compound, space group, case, observed, functional, theoretical density [g/cm³], cohesive energy E_c [eV/atom]
Cu2HgSiTe4, "Pmn21, no. 31", treated as non-magnetic, "Cu2HgSiTe4 (tetragonal, I-42m): density = 6.5416 g/cm³ (calculated from X-ray cell)", r2SCAN+rVV10, 6.52, 3.08